{"formula": "Ba3Nb2SnO9", "sg": "P-3m1", "case": "ε_biax = +2% in the (10-10) plane", "xc": "SevenNet-0 (machine-learned potential)", "remark": "doubtful: this method may have relaxed the cell to another structure than the given one", "volume per atom [Å³ per atom]": 16}
{"formula": "CdZn2BeTe4", "sg": "I-42m", "xc": "r²SCAN+rVV10", "theoretical density [g cm⁻³]": 5.65, "E_hull (compound itself excluded from the hull) [meV/atom]": 9, "cohesive energy of the solid [eV atom⁻¹]": 2.81}
{"formula": "YbNi2Sn", "sg": "Fm-3m", "case": "119Sn Mössbauer spectrum", "xc": "DFT (r2SCAN)", "chemical isomer shift of tin relative to SnO2 or CaSnO3 [mm/s]": 1.44}
{"formula": "(100) KLaP2S6 surface", "sg": "P21/c", "xc": "RPBE", "remark": "relaxed again to an a axis 7% longer than its try's", "H adsorption energy (RPBE) [eV]": 1.47}
{"formula": "C15H16N2OS", "sg": "P21", "xc": "r²SCAN+rVV10", "per-atom electron population of the occupied C(2p) states": 2.8, "centre of gravity of the occupied C 2p states with respect to the top of the valence band [eV]": -4.79, "per-atom electron population of the occupied H(1s) states": 0.7, "centre of gravity of the occupied H 1s states with respect to the top of the valence band [eV]": -5.26, "per-atom electron population of the occupied O(2p) states": 4.6, "centre of gravity of the occupied O 2p states with respect to the top of the valence band [eV]": -3.84}
{"formula": "Sr2RhZn3Ga4", "sg": "P-4m2", "xc": "DFT (r2SCAN)", "per-atom electron population of the occupied Ga(4p) states": 2.8, "Ga 4p-band center vs. EF (occupied states) [eV]": -2.60}
{"formula": "Hf2TaS5Te", "sg": "P3m1", "case": "+1.6% biaxial strain in the (0001) plane", "xc": "HSE06+D3(BJ)", "near-Fermi-level density of states (DOS, window half-width ≈ 0.2 eV) [states/eV per atom]": 0.280}
{"formula": "HfCo6P4", "sg": "P-6m2", "xc": "DFT (r2SCAN)", "Curie temperature TC [K]": 155, "mean-field ordering temperature [K]": 282, "Weiss temperature θW [K]": 282, "spin-wave bandwidth [meV]": 421}
{"formula": "Cs2Ca2P6O18·2H2O", "sg": "P21/c", "xc": "DFT (r2SCAN)", "bulk modulus K [GPa]": 32}
{"formula": "MgZn5Al", "sg": "Pnma", "xc": "DFT (r2SCAN)", "average partial charge on magnesium by Bader partitioning [e]": 1.57, "average partial charge on zinc by Bader partitioning [e]": -0.48, "average partial charge on aluminum by Bader partitioning [e]": 0.83}
{"formula": "face-centered cubic Al(100)/orthorhombic Ba2In2O5(100) stack", "xc": "r²SCAN+rVV10 with HSE06 band edges", "remark": "this method failed a lab check: a barrier's change between two metals on one substrate", "electron barrier height [eV]": -0.114, "hole barrier height [eV]": 2.29}
{"formula": "RbNaY2F8", "sg": "Pmmm", "xc": "hybrid DFT (HSE06)", "theoretical minimum direct band gap [eV]": 8.94, "theoretical Eg (with SOC) [eV]": 8.61}
{"formula": "delafossite YCuO2", "sg": "R-3m", "case": "(01-12) surface, ending in O over YCu", "xc": "DFT (r2SCAN)", "γ_surf [J m-2]": 0.8}
{"formula": "tetragonal ZnSiAs2(100)/cubic Ge(100) heterojunction, lattice match 3", "xc": "r²SCAN+rVV10 with HSE06 band edges", "remark": "this method missed its lab check", "VBO (ZnSiAs2 relative to Ge) [eV]": -0.46, "CBO (ZnSiAs2 relative to Ge) [eV]": 0.57}
{"formula": "tetragonal TiH2(112)/cubic TiC(100) stack", "xc": "r²SCAN+rVV10", "work of separation (WoS) [J m-2]": 2.98, "minimum interfacial distance [Å]": 2.05, "CPD [eV]": -1.20}
{"formula": "AgZn3GaS5", "sg": "P1", "xc": "DFT (r2SCAN)", "remark": "signs depend on the cell's orientation", "d31 [pC/N]": 0.1, "d32 [pC/N]": -0.1, "d33 [pC/N]": 0.0, "d34 [pC/N]": -0.1, "d35 [pC/N]": 4.6, "d36 [pC/N]": -0.1}
{"formula": "α-carbon monoxide", "sg": "P213", "xc": "DFT (r2SCAN)", "theoretical Eg [eV]": 6.7}
{"formula": "CuBO2", "sg": "I-42d", "xc": "r²SCAN + SOC", "remark": "The undoped crystal's own electrons and holes change the coefficient by 10 μV/K or more up to 10¹⁹ per cm³ at 900 K, and the second set's often at heavier doping and lower temperature too. Those values, of which some even have their sign reversed, hang on the gap, and on giving electrons and holes the same relaxation time. r2SCAN usually makes a gap too narrow. HSE06 gives these bands a gap of 2.85 eV; The holes are so heavy that they may hop rather than move in bands, which the calculation assumes", "intrinsic conductivity per unit relaxation time (σ/τ) at T = 900 K [×10¹⁸ per Ω m s]": 0.032}
{"formula": "fcc Cu(111)/corundum-type Mg4Nb2O9(0001) stack", "xc": "r²SCAN+rVV10", "remark": "this method failed a lab check: work of separation", "work of separation (WoS) [J m-2]": 0.777}
{"formula": "Ti3V13", "sg": "Amm2", "xc": "DFT (r2SCAN)", "magnetization M [μB/atom]": 0.2}
{"formula": "YV6Sn6", "sg": "P6/mmm", "case": "indium substituting for tin (6-fold site), 16.7% In doping", "xc": "PBEsol+DMFT", "largest persistent d-electron local moment in the paramagnet [μ_B]": 0.340, "maximum instantaneous local moment of a d shell [μ_B]": 1.971}
{"formula": "TiTa2Ru", "sg": "I4/mmm", "xc": "DFT (r2SCAN)", "real part of the relative permittivity at 633 nm": 3.0, "imaginary dielectric function ε2(633 nm)": 24}
{"formula": "TiICl3", "sg": "P21/m", "xc": "r²SCAN+rVV10", "electron density-of-states effective mass [m0]": 5.3, "CB effective density of states at 300 K [per cm³]": 3.1e+20, "ΔE to next CB [eV]": 0.00, "hole effective mass mh* [m0]": 1.3, "DOS effective mass m*_DOS (holes) [m0]": 3.9, "300 K effective density of valence-band states NV [per cm³]": 1.9e+20}
{"formula": "a-Ti14.1Si10.6Ta7.4O67.9", "xc": "r²SCAN+rVV10", "remark": "a learned potential made the glass", "harmonic specific heat at 500 K [J g⁻¹ K⁻¹]": 0.622, "harmonic specific heat at 600 K [J g⁻¹ K⁻¹]": 0.652}